PBEsol predicts that Ta5Co (space group Cmmm, #65) has a lowest optical phonon frequency at Γ (imaginary shown as negative) of 113.3 cm^-1. r2SCAN shifted to the HSE06 gap predicts that Ce(CN2)F (space group Cmcm, #63) has a refractive index at 589 nm for light polarized along a of 1.81, an index of refraction along b at a wavelength of 589 nm of 2.17 and a refractive index at 589 nm for light polarized along c of 1.88. r2SCAN+rVV10 gives RbPu2Cl5 (space group I4/mcm, #140) a net magnetic moment μ of 1.50 μ_B/atom. HSE06 with spin–orbit coupling predicts that Al0.875Ga0.125N/Al0.6875Ga0.3125N on AlN(0001) has a conduction band lineup (second layer measured from the first layer) of -0.313 eV, a theoretical band gap of the first layer of 5.327 eV and a theoretical band gap of the second layer of 4.797 eV. r2SCAN+U predicts that MgV4O10 (space group P-1, #2) has a net magnetic moment μ of 0.13 μ_B/atom. r2SCAN predicts that LiPdF6 (space group R-3, #148) has a mean local plus induced spin moment per Pd atom of 1 μB. r2SCAN with spin–orbit coupling gives hole carriers in Hg2Cd3SeS4 (space group I-4m2, #119) (remark: The undoped crystal's own electrons and holes change the coefficient by 10 μV/K or more up to 10¹⁸ per cm³ at 600 K and up to 10¹⁹ at 900 K, and the second set's often at heavier doping and lower temperature too. Those values, of which some even have their sign reversed, hang on the gap, and on giving electrons and holes the same relaxation time. r2SCAN usually makes a gap too narrow) a Seebeck coefficient α for a doping density of 1e+18/cm³ at 300 K of 578 μV K⁻¹, a Seebeck coefficient α for a doping density of 1e+19/cm³ at 300 K of 382 μV K⁻¹, a Seebeck coefficient α for a doping density of 1e+20/cm³ at 300 K of 198 μV K⁻¹ and a Seebeck coefficient α for a doping density of 1e+21/cm³ at 300 K of 46 μV K⁻¹. r2SCAN predicts that a LaScCu2Si2(10-10) slab (space group P-3m1, #164) (a half-occupied layer of LaSc termination above CuSi) has an isotropic part of the surface stress tensor (positive for tension) of 0.5 N/m. As measured, CuGaS2 (I-42d) has a bulk modulus of 96 GPa (gallite, isothermal, static compression). BEEF-vdW, under hydrostatic pressure gives chalcopyrite copper gallium disulfide a bulk modulus B_0 of 68 GPa. r2SCAN+rVV10 gives Tl3LaCe2Se6 (space group C2/m) a ΔE_hull of 0.0 meV atom⁻¹, a cohesive energy per atom of 4.62 eV/atom, a ρ of 6.67 g/cm³ and a formation enthalpy with spin-orbit coupling of -1.528 eV/atom. LDA gives Bi6Cu3S10I (space group Pnma, #62) an E_f of -0.36 eV/atom. r2SCAN gives Sc3FeIn3Ge2 (space group P-62m, #189) an In 5p orbital occupancy per atom of 2.3, an occupied In 5p band center relative to the Fermi level of -3.67 eV, a Ge 4s orbital occupancy per atom of 1.3, an occupied Ge 4s band center relative to the Fermi level of -9.06 eV, a Ge 4p orbital occupancy per atom of 3.2 and an occupied Ge 4p band center relative to the Fermi level of -3.12 eV.